cubic Bi4Pd3Zr3 in #220
functional: DFT (r2SCAN)
conventional cell volume (Z = 4): 890.4 Å³

cubic Mn7YO12 in #204
functional: r2SCAN+U
unit cell volume: 410.8 Å³
number of formula units Z: 2

monoclinic AuCsBr2 in #12
functional: PET-OMat-S+D3(BJ) (machine-learned potential)
unit cell volume (Z = 2): 441.7 Å³

monoclinic SrBaCs2Br6 in #14
functional: r2SCAN+rVV10
conventional cell volume: 837.4 Å³
number of formula units Z: 2